Simulation summary

HfPtNi2Al4 (space group R3m) was studied in hybrid DFT (HSE06), where its conventional cell volume (hexagonal axes) equals 351.3 Å³, its number of atoms in the cell equals 24 and its volume per atom equals 14.64 Å³.